Calculated properties

With DFT (r2SCAN), we obtain for Mg₄Au₃ (space group R3̄m) a calculated band gap in the presence of spin-orbit coupling of 0.00 eV.

Calculations on a statistically disordered mixed crystal of In₀.₆₅Sc₀.₃₅TaO₄ (space group P2/c) with hybrid DFT (HSE06) yield a calculated band gap in the presence of spin-orbit coupling of 5.42 eV, a calculated minimum direct energy gap of 5.72 eV and a calculated bowing constant of the band gap of 0.69 eV.

With DFT (r2SCAN), we obtain for MgPd2Sb (space group Fm-3m) a calculated band gap in the presence of spin-orbit coupling of 0.00 eV.

With r²SCAN+rVV10, we obtain for RbNiUTe₃ (space group P2₁/m) a calculated band gap in the presence of spin-orbit coupling of 0.00 eV.

With DFT (r2SCAN), we obtain for La₃IrPt₂ (space group C2/m) a calculated band gap in the presence of spin-orbit coupling of 0.00 eV.

Calculations on Ag5SbO4 (space group C2/m) with hybrid DFT (HSE06) yield a calculated band gap in the presence of spin-orbit coupling of 0.00 eV.

With DFT (r2SCAN), we obtain for HfFeGa₅ (space group P4/mmm) a calculated band gap in the presence of spin-orbit coupling of 0.00 eV.

With hybrid DFT (HSE06), we obtain for Hf₂Se₃ (space group P2₁/m) a calculated band gap in the presence of spin-orbit coupling of 0.00 eV.

With DFT (r2SCAN), we obtain for Au₅Ga₂Sn₂ (space group C2/m) a calculated band gap in the presence of spin-orbit coupling of 0.00 eV.

Calculations on wurtzite boron arsenide (space group P6₃mc) (temperature: 300, carriers: holes, doping: 19) with DFT (r2SCAN) yield a calculated band gap in the presence of spin-orbit coupling of 1.26 eV. Experiment gives BAs (zincblende, F-43m) a band gap of 1.82 eV.

With DFT (r2SCAN), we obtain for Nb₄Ru₅Pt (space group C2/m) a calculated band gap in the presence of spin-orbit coupling of 0.00 eV.

With DFT (r2SCAN), we obtain for RaCrS3 (space group P63/mmc) a calculated band gap in the presence of spin-orbit coupling of 0.00 eV.